Ge2S3Se in Pm by rev-vdW-DF2 => unit cell volume 123.5 Å³, number of atoms in the cell 6
Lu-Pd compound LuPd3 in Pm-3m by r2SCAN => unit cell volume (4 atoms) 66.40 Å³, volume per atom 16.60 Å³
LuPdSn in P-62m by PBEsol => unit cell volume 182.9 Å³, number of formula units Z 3
Y-Tl compound YTl2 in P6/mmm by r2SCAN => unit cell volume (Z = 1) 81.00 Å³, volume per atom 27.00 Å³
Ba3Sn3N4 in P21 by r2SCAN => unit cell volume (Z = 4) 1053 Å³
Cd-Cu-Ag compound CdCuAg4 in C2/m by HSE06 => unit cell volume 207.2 Å³, number of atoms in the cell 12
Pt-Cu-Al compound PtCu3Al8 in C222 by EAM (force field) => unit cell volume 384.5 Å³, number of atoms in the cell 24
CsCl-type IrYb by PBE => unit cell volume 38.78 Å³, number of atoms in the cell 2